## MnGd$_{2}$O$_{5}$ (C2/m, No. 12)
GGA-PBE results
net magnetic moment: 0.00 μB per formula unit

## BaPdSe (I4/mmm)
r²SCAN results
net moment per formula unit: 0.00 μB

## AlBeCu$_{2}$LiTe$_{4}$ (Pnma, No. 62)
r²SCAN results
total spin moment: 0.00 μB per formula unit

## GaFe$_{3}$Ti$_{2}$ (P6$_{3}$/mmc, No. 194)
LDA results
total spin moment: 3.22 μB per formula unit

## Ba3SrFe2O9 (P-3m1)
WC results
net magnetic moment: 0.00 μB per formula unit

## Fe$_{3}$B$_{4}$ (Immm, No. 71)
r²SCAN results
magnetic moment: 0.00 μB per formula unit

## BaMnAsF (P4/nmm)
r²SCAN results
magnetic moment per formula unit: 0.00 μB

## Fe$_{5}$Ge (P-3m1, No. 164)
r²SCAN results
total magnetic moment per formula unit: 12.87 μB

## Sc5Co2Zn (I4/mcm)
r²SCAN results
total magnetic moment per formula unit: 0.00 Bohr magnetons

## rutile FeF$_{2}$
vdW-DF3-opt2 results
remark: in its own antiferromagnetic order
total spin moment: 0.00 μB/formula unit

## C14 Laves phase TiFe2 (P63/mmc)
GGA-PBE results
remark: doubtful
total magnetic moment: 2.34 μB/formula unit

## MnGe$_{2}$Se$_{4}$ (Pnma, No. 62)
r²SCAN+rVV10 results
net magnetic moment: 0.00 μB/formula unit

## Ni6GaSn (P-6m2)
r²SCAN results
magnetic moment: 0.00 μB per formula unit

## CrLiRb$_{2}$I$_{6}$ (P-3m1, No. 164)
GGA-PBEsol results
remark: other calculations of this phase find no net moment
magnetic moment per formula unit: 3.0 μB

## GdBa$_{2}$KSe$_{4}$ (I4/mmm, No. 139)
r²SCAN+rVV10 results
magnetic moment per formula unit: 0.00 μB

## Nb$_{2}$SeO$_{6}$ (P1, No. 1)
r²SCAN+rVV10 results
magnetic moment: 0.00 μB per formula unit

## Mg3SnP2Se2 (Pmc21)
r²SCAN results
net moment: 0.00 μB/formula unit

## InCaN (P4/nmm, No. 129)
r²SCAN+rVV10 results
total spin moment per formula unit: 0.00 μB

## Sn$_{2}$LiK (P-1, No. 2)
r²SCAN+rVV10 results
total magnetic moment: 0.00 μB per formula unit

## VRb$_{2}$F$_{4}$ (I4/mmm, No. 139)
r²SCAN+U results
magnetic moment: 0.00 μB per formula unit

## SnZn$_{2}$SiP$_{4}$ (I-4, No. 82)
r²SCAN results
net magnetic moment: 0.00 μB/formula unit

## Sn$_{4}$RhY$_{4}$ (C2/m, No. 12)
r²SCAN results
magnetic moment: 0.00 μB per formula unit

## InFeZnO$_{4}$ (Cm, No. 8)
r²SCAN+U results
remark: the magnetic order is undecided
magnetic moment: 1.67 μB/formula unit

## orthorhombic SiSe$_{2}$
r²SCAN+rVV10 results
net magnetic moment: 0.00 μB per formula unit